Computed values

r2SCAN gives orthorhombic Ag5(PO4)F2 in Amm2 (remark: has imaginary modes) a frequency of the most unstable phonon mode of -15 cm-1, a maximum phonon frequency of 1021 cm-1 and a frequency of the highest longitudinal optical (LO) mode at the Γ point of 1021 cm-1.
r2SCAN+rVV10 gives layered cesium antimony iodide (remark: has imaginary modes) a frequency of the most unstable phonon mode of -9 cm-1 and a maximum phonon frequency of 170 cm-1.
r2SCAN predicts that rhombohedral Sc6CrO12 in R-3 (remark: has imaginary modes) has a frequency of the most unstable phonon mode of -144 cm-1 and a maximum phonon frequency of 739 cm-1.
r2SCAN+rVV10 predicts that rhombohedral Tb7RhBr12 in R-3 (remark: has imaginary modes) has a frequency of the most unstable phonon mode of -33 cm-1.
r2SCAN gives rhombohedral Pb2TmSbO6 in R-3 (remark: has imaginary modes) a frequency of the most unstable phonon mode of -12 cm-1 and a maximum phonon frequency of 752 cm-1.
r2SCAN gives tetragonal Ag2ZnO4 in I41/a (remark: has imaginary modes) a frequency of the most unstable phonon mode of -39 cm-1, a maximum phonon frequency of 643 cm-1 and a frequency of the highest longitudinal optical (LO) mode at the Γ point of 643 cm-1.
r2SCAN predicts that trigonal Ti2SnO6 in P-31m (remark: has imaginary modes) has a frequency of the most unstable phonon mode of -27 cm-1, a maximum phonon frequency of 773 cm-1 and a frequency of the highest longitudinal optical (LO) mode at the Γ point of 769 cm-1.
r2SCAN gives tetragonal Sr4F9 in I4/mmm (remark: has imaginary modes) a frequency of the most unstable phonon mode of -174 cm-1.
r2SCAN gives rock-salt LaN in Fm-3m (remark: has imaginary modes) a frequency of the most unstable phonon mode of -196 cm-1.
r2SCAN predicts that orthorhombic lanthanum zirconate in Cmc21 (remark: has imaginary modes) has a frequency of the most unstable phonon mode of -102 cm-1, a maximum phonon frequency of 808 cm-1 and a frequency of the highest longitudinal optical (LO) mode at the Γ point of 771 cm-1.
r2SCAN predicts that CaY2F8 in Fmm2 (remark: has imaginary modes) has a frequency of the most unstable phonon mode of -48 cm-1, a maximum phonon frequency of 540 cm-1 and a frequency of the highest longitudinal optical (LO) mode at the Γ point of 540 cm-1.
r2SCAN+U predicts that monoclinic NaZr2TiF11 in C2/m (remark: has imaginary modes) has a frequency of the most unstable phonon mode of -55 cm-1, a maximum phonon frequency of 658 cm-1 and a frequency of the highest longitudinal optical (LO) mode at the Γ point of 658 cm-1.
r2SCAN+rVV10 predicts that 6R-TaS2 in R3m (remark: has imaginary modes) has a frequency of the most unstable phonon mode of -73 cm-1 and a maximum phonon frequency of 395 cm-1.
r2SCAN+rVV10 predicts that Sr3SnSe4 in P4/mmm (remark: has imaginary modes) has a frequency of the most unstable phonon mode of -78 cm-1, a maximum phonon frequency of 202 cm-1 and a frequency of the highest longitudinal optical (LO) mode at the Γ point of 202 cm-1.
r2SCAN+rVV10 gives rhombohedral sodium stannate trihydrate in R-3 (remark: has imaginary modes) a frequency of the most unstable phonon mode of -70 cm-1, a maximum phonon frequency of 3773 cm-1 and a frequency of the highest longitudinal optical (LO) mode at the Γ point of 3773 cm-1.
r2SCAN predicts that orthorhombic Y3AsO7 in Cmcm (remark: has imaginary modes) has a frequency of the most unstable phonon mode of -31 cm-1 and a maximum phonon frequency of 751 cm-1.
r2SCAN+rVV10 gives monoclinic Fe2VSe4 in C2/m (remark: has imaginary modes) a frequency of the most unstable phonon mode of -43 cm-1 and a maximum phonon frequency of 253 cm-1.
r2SCAN gives orthorhombic RbTlF4 in Pbcm (remark: has imaginary modes) a frequency of the most unstable phonon mode of -21 cm-1, a maximum phonon frequency of 533 cm-1 and a frequency of the highest longitudinal optical (LO) mode at the Γ point of 533 cm-1.
r2SCAN+rVV10 gives (NH4)3Ta2(NH)3Cl7 in Cmcm (remark: has imaginary modes) a frequency of the most unstable phonon mode of -432 cm-1 and a maximum phonon frequency of 3528 cm-1.
r2SCAN+rVV10 gives Cs2Lu7CCl18 in R-3 (remark: has imaginary modes) a frequency of the most unstable phonon mode of -79 cm-1.
r2SCAN gives orthorhombic Sr4Hf3O10 in Cmce (remark: has imaginary modes) a frequency of the most unstable phonon mode of -77 cm-1 and a maximum phonon frequency of 824 cm-1.
r2SCAN+rVV10 predicts that orthorhombic YGaS3 in Ama2 (remark: has imaginary modes) has a frequency of the most unstable phonon mode of -14 cm-1, a maximum phonon frequency of 428 cm-1 and a frequency of the highest longitudinal optical (LO) mode at the Γ point of 428 cm-1.
r2SCAN gives Bi2Ir2O7 in Fd-3m (remark: has imaginary modes) a frequency of the most unstable phonon mode of -15 cm-1.
r2SCAN predicts that cubic La4RuCd in F-43m (remark: has imaginary modes) has a frequency of the most unstable phonon mode of -27 cm-1 and a maximum phonon frequency of 140 cm-1.